Calculated properties

According to r2SCAN, Nb$_4$GeC$_2$ (Cmcm) has a unit cell volume of 389.8 Å³ and a number of formula units Z of 4. According to r2SCAN, NaAsSe$_2$ (R$\bar{3}$m) has a cell volume V (hexagonal axes) of 275.5 Å³, a number of atoms in the cell of 12 and a volume per atom of 22.95 Å³. According to r2SCAN, antiperovskite Co$_3$InN has a unit cell volume of 55.80 Å³ and a number of atoms in the cell of 5. According to r2SCAN, PtO2 (C2/m) has a volume of the conventional unit cell (24 atoms) of 313.0 Å³. According to r2SCAN+U, CeVO4 (I41/amd) has a conventional cell volume of 353.5 Å³ and a number of formula units Z of 4. According to r2SCAN, Ba3SrCa2Tc2O12 (P-4) has a unit cell volume of 287.5 Å³ and a number of formula units Z of 1. At the PBEsol level, half-Heusler MgCuSb (F-43m) shows a unit cell volume (Z = 4) of 234.5 Å³. At the HSE06 level, monoclinic NiP2 (C2/c) shows a volume of the conventional unit cell of 176.0 Å³ and a number of atoms in the cell of 12. According to HSE06, TaNb$_3$N$_4$ (Cm) has a unit cell volume (16 atoms) of 170.7 Å³. According to r2SCAN, Nd$_{14}$Ti$_{15}$O$_{39}$S$_{12}$ (C2) has a unit cell volume (Z = 2) of 2427 Å³. At the r2SCAN+D4 level, C$_{16}$H$_8$F$_6$O$_6$S$_2$ (P$\bar{1}$) shows a unit-cell volume of 423.0 Å³ and a number of atoms in the cell of 38. At the HSEsol level, Ga$_2$B$_2$P$_3$Sb (R3m) shows a volume of the conventional unit cell (hexagonal axes, 24 atoms) of 411.7 Å³. At the PBE level, InNa7O4 (P2/m) shows a unit cell volume of 262.5 Å³ and a number of formula units Z of 1. At the LDA level, alpha-GeSe (Pnma) shows a unit cell volume of 173.2 Å³ and a number of atoms in the cell of 8. According to PBEsol, GeIn$_2$S$_4$ (C2/m) has a cell volume of 304.9 Å³, a number of atoms in the cell of 14 and a volume per atom of 21.78 Å³. According to PBEsol, FeCo$_2$NiB$_2$ (Fmm2) has a unit cell volume of 204.2 Å³ and a number of formula units Z of 4.